monoclinic chromium(II) fluoride in P21/c | Boltzmann equation in the hybrid HSE06 | relative weight of the Wigner coherence term in κ_lat at 300 K (BTE with the HSE06 hybrid functional): 5.14 % | HSE06 average phonon linewidth-to-frequency ratio at 300 K: 2.9 %